Calculations on CuY3S in Pnma, #62 with r2SCAN meta-GGA yield a Drude plasma energy ħΩ_p of 1.82 eV, a r.m.s. Fermi speed of 2.67 ×10⁵ m/s, a ρ·λ of 42.6 ×10⁻¹⁶ Ω m², a minimum plasma frequency of 0.97 eV, an ωp,max of 2.76 eV and a ρ0λ along the best axis of 19.0 ×10⁻¹⁶ Ω m².